DFT results

PBEsol run on MoMg6 (Fm-3m) finished: cell volume (Z = 4) = 608.7 Å³
r²SCAN run on PtGeTe (Pmn21) finished: cell volume = 129.7 Å³, number of atoms in the cell = 6
r²SCAN run on tetragonal NaCuTa2O6 (P42/nmc, No. 137) finished: cell volume = 444.8 Å³, number of atoms in the cell = 40
r2SCAN+rVV10 run on triclinic Na19Sm13Bi8O40 (P1, No. 1) finished: cell volume (80 atoms) = 1188 Å³
HSE06 run on rhombohedral RbIrSe2 (R-3m, No. 166) finished: cell volume (hexagonal axes) = 287.9 Å³, number of atoms in the cell = 12, volume per atom = 23.99 Å³
LDA run on tetragonal Sr2SbH (P4/nmm, No. 129) finished: cell volume (8 atoms) = 203.0 Å³
r²SCAN run on tetragonal KAu2Sn2 (I4/mmm, No. 139) finished: cell volume = 266.8 Å³, number of formula units Z = 2
r²SCAN run on tetragonal Sr2Ir3AgGa4 (P-4m2, No. 115) finished: cell volume (Z = 1) = 195.4 Å³
r²SCAN run on hexagonal CaIr2In9 (P6/mmm, No. 191) finished: cell volume (Z = 1) = 289.1 Å³
r²SCAN run on rhombohedral Y2Cu15Al2 (R-3m, No. 166) finished: cell volume (hexagonal axes) = 781.5 Å³, number of formula units Z = 3
PBEsol run on orthorhombic Fr4RbBr5 (Immm, No. 71) finished: cell volume = 951.0 Å³, number of formula units Z = 2
PBEsol run on zinc-blende MgO finished: cell volume (Z = 4) = 95.77 Å³